- C₂₀H₂₆O₁₆Zn₂ in P1̄: r2SCAN+rVV10 CB effective mass mn* within the layers 6.3 m_0, electron DOS mass mde 4.2 m_0, CB effective density of states at 300 K 2.2e+20 cm⁻³, energy of the next conduction band above the lowest one 0.52 eV, hole effective mass 5.7 m_0, in-plane hole mass 17 m_0
- Sc₂ZnAl₃ intermetallic in P6₃/mmc, (101̄0) slab, t_film = 13.8 Å: HISS theoretical band gap Eg 0.0 eV
- cubic rhodium silicide (110)/orthorhombic lanthanum yttrium oxide (100) interface: r2SCAN+rVV10 shortest interatomic distance across the interface 1.69 Å, interface dipole barrier 2.51 eV
- cesium gadolinium beryllium sulfide CsGdBeS₃ in Cmcm: r2SCAN+rVV10 critical temperature for antiferromagnetic order 4.1 K, mean-field estimate of the ordering temperature 10 K, Curie-Weiss temperature θCW -9.7 K, total magnon bandwidth W_mag 0.74 meV, speed of the fastest magnons 0.43 km/s
- silver scandium selenide AgScSe₂ in P3̄m1: HSE06+D3 net magnetic moment μ 0.0 μ_B/atom
- gallium bismuth phosphide Ga₂BiP in I4̄2d: QSGW with the vertex bandgap Eg (QSGW + vertex) 0.47 eV, vertex-corrected QSGW direct band gap 0.47 eV
- Ca₃Bi₅ intermetallic in I4̄m2: r2SCAN+rVV10 stiffness matrix element C11 58.8 GPa, stiffness matrix element C12 38.4 GPa, stiffness matrix element C13 37.3 GPa, stiffness matrix element C33 48.1 GPa, stiffness matrix element C44 5.4 GPa, stiffness matrix element C66 25.6 GPa
- CaS₂C₂O₆F₆ in R3̄, biaxial ε∥ = -1.2%, (0001) plane: PET-OMat-S+D3(BJ) (machine-learned potential) E_strained − E_unstrained 0.082 meV per atom, mean in-plane stress σ∥ (positive = tensile) -0.110 GPa
- Ba2GeTe5 in Cm: r2SCAN+rVV10 stiffness matrix element C11 39.5 GPa, stiffness matrix element C12 17.7 GPa, stiffness matrix element C13 13.0 GPa, stiffness matrix element C22 64.9 GPa, stiffness matrix element C23 11.8 GPa, stiffness matrix element C33 50.0 GPa
- orthorhombic yttrium monosilicide (111)/tetragonal barium ditelluride (100) interface: r2SCAN+rVV10 shortest interatomic distance across the interface 2.59 Å, interface dipole barrier -0.27 eV
- Ti3Te, (111) film, about 7 Å thick: PBEsol+DMFT largest screened d-shell local moment in the paramagnetic phase 0.386 μ_B, largest instantaneous d-shell magnetic moment 1.743 μ_B
- C₂₂H₂₈N₆O₈Zn in P1̄: r2SCAN+rVV10 distance to the convex hull 160 meV per atom, cohesive energy 4.79 eV/atom, crystallographic density Dx 1.71 g/cm³
- PbGeP2 in I-42d, on the lattice of CdGeP2: rev-vdW-DF2 lowest Γ-point phonon frequency excluding acoustic modes (imaginary reported as negative) -96.20 cm⁻¹
- P₂S₃ (diphosphorus trisulfide) in Pmn2₁, temperature: 300 K: r2SCAN+rVV10 phonon frequency at 50% of cumulative κ_lat (grain size 100 nm) 83 cm⁻¹, phonon frequency at 90% of cumulative κ_lat (grain size 100 nm) 212 cm⁻¹
- Fm-3m LaH2(110) on F-43m AlP(110): r2SCAN+rVV10 with HSE06 band edges (remark: this method failed a lab check: a barrier's change between two metals on one substrate) Schottky barrier to the conduction band 0.0984 eV, Schottky barrier to the valence band 2.17 eV
- francium lanthanum niobium oxide Fr₃LaNb₂O₈ in P3̄m1: DFT-r2SCAN electron DOS mass mde 0.41 m_0, CB effective density of states at 300 K 6.5e+18 cm⁻³, energy of the next conduction band above the lowest one 0.08 eV, hole effective mass 5.9 m_0, DOS effective mass m*_DOS (holes) 13 m_0, effective valence band density of states (300 K) 1.2e+21 cm⁻³
- rubidium manganese hydride RbMnH₃ in P6₃/mmc: r2SCAN shifted to the HSE06 gap theoretical E_onset − Eg 0.30 eV, E_onset (direct absorption, α = 10/μm) 2.99 eV, coefficient of direct absorption for 589 nm light 0.00 per μm, photovoltaic efficiency limit of a 0.5 μm film from direct optical transitions 9.2 %
- C2H5N4O3PZn in C2/c: r2SCAN+rVV10 rigidity modulus 8.2 GPa, modulus of elasticity 21.9 GPa, Poisson ratio (ν) 0.34, crystallographic density Dx 2.26 g/cm³, modulus of hydrostatic compression 15.9 GPa, universal anisotropy index A^U 16
- Hf₆MoAl intermetallic in I4/mmm: DFT-r2SCAN interband ε2 at 0.5 eV 93, interband ε2 at 0.75 eV 58, interband ε2 at 1 eV 41, interband ε2 at 1.25 eV 35, interband ε2 at 1.5 eV 27, interband ε2 at 2 eV 23
- SrCoNi intermetallic in Imma: DFT-r2SCAN slope of ln(magnetic moment) vs. ln(volume) 0.49, modulus of hydrostatic compression 73.5 GPa
- Ti₃Bi intermetallic in P2₁/m: DFT-r2SCAN Drude plasma energy ħΩ_p 1.84 eV, rms electron group velocity at EF 1.52 ×10⁵ m/s, interconnect figure of merit ρλ 23.5 ×10⁻¹⁶ Ω m², minimum plasma frequency 1.51 eV, Drude plasma energy (maximum over directions) 2.07 eV, ρλ along the most favorable axis 18.5 ×10⁻¹⁶ Ω m²
- Ca4SnAs in P4/mmm: DFT-r2SCAN 4p orbital population per As atom (occupied states) 5.0, As 4p-band center vs. EF (occupied states) -3.17 eV
- BaGaH5 in P21: DFT-r2SCAN Fröhlich α (electrons) 1.91, electron polaron binding energy 147 meV, polaron mass for electrons 0.94 m_0, hole Fröhlich coupling constant 2.34, polaron binding energy Ep (holes) 180 meV, hole-polaron mass m_pol 1.7 m_0
- niobium tungsten molybdenum selenide Nb₂WMoSe₈ in Pmm2: rev-vdW-DF2 theoretical band gap Eg 0.0 eV
- FePt₄ intermetallic in I4/m: DFT-r2SCAN PDOS(EF) of iron 3d orbitals per eV per atom of Fe 1.05, PDOS(EF) of platinum 5d orbitals per eV per atom of Pt 0.86
- Hf₂CuPd intermetallic in P4mm, (1,1) superlattice: DFT-HSE06 DOS near EF (about ±0.4 eV) 0.414 states/eV per atom
- Ca5Al2Si2N8 in Pbcn, at 300 K: DFT-r2SCAN force from third-order IFCs as % of that from second-order IFCs at classical thermal displacements 14, four-phonon scattering as a percentage of all scattering of heat-carrying phonons 11, wave-like tunneling share of κL in percent 17
- Ca₃TeS₂ in P3̄m1: HSE06+SOC Seebeck coefficient along a at zero doping and T = 900 K -114 μV K⁻¹, intrinsic Scc(900 K) -1125 μV K⁻¹
- amorphous (PbO)₀.₂₀₃(Bi₂O₃)₀.₀₅₂(Al₂O₃)₀.₀₄₉(SiO₂)₀.₆₉₆: r2SCAN+rVV10 (remark: a learned potential made the glass; this method failed its lab check; its conductivities tend to be low) κAF at 100 K 0.318 W/m-K, κAF at 150 K 0.432 W/m-K, κAF at 200 K 0.514 W/m-K, κAF at 250 K 0.573 W/m-K, κAF at 400 K 0.678 W/m-K, κAF at 500 K 0.716 W/m-K
- SrGeTeO6 in P312, Cr on Te's site: r2SCAN with HSE06 band edges (remark: further charges may be stable) trap depth Ec − Et (2+/1+) 4.66 eV, trap level Et − Ev (1+/0) 1.08 eV, donor ionization energy (1+/0) 4.05 eV, acceptor ionization energy (0/1−) 2.60 eV, trap depth Ec − Et (0/1−) 2.53 eV
- La₃CoSn₂ intermetallic in Pnma: DFT-r2SCAN density of states at the Fermi level with spin-orbit coupling 0.51 per eV per atom
- Ba₂InO₃Br in P4/nmm: DFT-r2SCAN rms thermal displacement of Br atoms parallel to c at 298 K 0.127 Å, r.m.s. amplitude of thermal vibration of Br transverse to the c-axis at T = 298 K 0.106 Å